Simulation summary

LaAgSeS [R-3m, #166], holes in the valence band; r2SCAN with spin–orbit coupling; Seebeck coefficient at 600 K (doping 1e+18 per cm³) 750 μV/K; Seebeck coefficient at 600 K (doping 1e+19 per cm³) 552 μV/K; Seebeck coefficient at 600 K (doping 1e+20 per cm³) 355 μV/K; Seebeck coefficient at 600 K (doping 1e+21 per cm³) 169 μV/K
KPb2MoF8 [P2/m, #10]; r2SCAN+U; electrons per atom (filled shells, K 3p) 6.0; band centre from the valence band top (filled shells, K 3p) -11.45 eV; electrons per atom (filled shells, Pb 6s) 1.9; band centre from the valence band top (filled shells, Pb 6s) -5.55 eV; electrons per atom (filled shells, Pb 6p) 0.7; band centre from the valence band top (filled shells, Pb 6p) -4.40 eV
(100) HfMo7 surface [C2/m, #12]; r2SCAN; surface energy 3.08 J/m²
BeNaAgSiSe4 [I-4, #82], [110] axis strained by -2.4%, remaining dimensions unchanged; PBEsol; lowest optical phonon at the zone centre (negative if imaginary) 31.12 cm⁻¹; mean electronic relative permittivity 6.960; long-wavelength refractive index (mean over directions) 2.638